Calculated properties

1. Pb$_{4}$V$_{2}$O$_{21}$Se$_{6}$ (space group Fdd2): DFT (LDA) cell volume V 3696 Å³, number of atoms in the cell 264
2. D022 VAl3 (space group I4/mmm): DFT-PBE unit cell volume (Z = 2) 118.0 Å³
3. SnAu$_{2}$Ce (space group Fm$\bar{3}$m): DFT-r2SCAN unit-cell volume 364.8 Å³, number of formula units Z 4
4. Cr$_{2}$NbTiC$_{2}$ (space group P4mm): DFT-PBEsol volume of the unit cell (Z = 1) 65.93 Å³, volume per atom 10.99 Å³
5. CsCl-type LiHg (space group Pm-3m): MACE-MPA-0 (machine-learned potential) cell volume (2 atoms) 36.97 Å³
6. AuLiBr$_{2}$ (space group R$\bar{3}$m): SevenNet-0 (machine-learned potential) unit cell volume (hexagonal axes) 345.3 Å³, number of formula units Z 3, volume per atom 28.77 Å³
7. Al$_{2}$PtLi (space group Fm$\bar{3}$m): DFT-r2SCAN conventional cell volume 221.1 Å³, number of atoms in the cell 16
8. Co2PdAl3 (space group P4/mmm): DFT-r2SCAN unit cell volume (6 atoms) 74.46 Å³
9. hexagonal boron nitride: DFT (LDA) unit cell volume 35.02 Å³, number of formula units Z 2
10. NbZrHf$_{2}$N$_{4}$ (space group P2/m): SevenNet-0 (machine-learned potential) volume of the conventional unit cell 93.85 Å³, number of atoms in the cell 8, volume per atom 11.73 Å³
11. Rb3Fe2F7 (space group I4/mmm): PBE+U volume of the unit cell (Z = 2) 407.8 Å³
12. CoRhAs2 (space group Pmn21): DFT-PBEsol unit cell volume 113.5 Å³, number of atoms in the cell 8, volume per atom 14.18 Å³
13. NbLa$_{7}$Rb$_{24}$Sb$_{16}$O$_{48}$ (space group Cm): DFT-r2SCAN unit cell volume (192 atoms) 4076 Å³
14. Al$_{2}$In$_{3}$As$_{5}$ (space group I$\bar{4}$m2): DFT-PBEsol cell volume 518.2 Å³, number of atoms in the cell 20
15. B4Al3NAs6 (space group R3m): PET-OMat-S (machine-learned potential) unit cell volume (hexagonal axes) 704.2 Å³, number of formula units Z 3
16. GaAgSc$_{2}$ (space group Fm$\bar{3}$m): r2SCAN+rVV10 unit cell volume 308.0 Å³, number of formula units Z 4
17. GaSc$_{2}$YN$_{4}$ (space group P4/mmm): DFT (LDA) volume of the unit cell (Z = 1) 91.80 Å³
18. Ga$_{2}$PtCoTe$_{6}$ (space group P2$_{1}$/m): r2SCAN+rVV10 cell volume V (80 atoms) 2134 Å³
19. MgCaCs$_{2}$As$_{2}$ (space group P$\bar{4}$m2): DFT-PBEsol unit cell volume 196.0 Å³, number of formula units Z 1
20. Tl$_{3}$InAs$_{2}$O$_{8}$ (space group C2/m): DFT-r2SCAN conventional cell volume 455.6 Å³, number of atoms in the cell 28, volume per atom 16.27 Å³
21. MoLaN$_{3}$ (space group Ama2): SCAN+rVV10 unit cell volume (20 atoms) 321.7 Å³
22. ZrHf$_{7}$O$_{16}$ (space group P$\bar{1}$): DFT-r2SCAN volume of the unit cell 555.4 Å³, number of atoms in the cell 48
23. Al$_{2}$Mo (space group P6$_{4}$22): EAM (force field) volume of the conventional unit cell (Z = 3) 147.1 Å³, volume per atom 16.34 Å³
24. Hg$_{7}$ZnSe$_{2}$Te$_{4}$S$_{2}$ (space group P1): SevenNet-l3i5+D3(BJ) (machine-learned potential) conventional cell volume (16 atoms) 468.8 Å³